DFT results

rhombohedral Li2NbBiO6 [R3] by PBEsol -> unit cell volume (hexagonal axes, 30 atoms) 354.2 Å³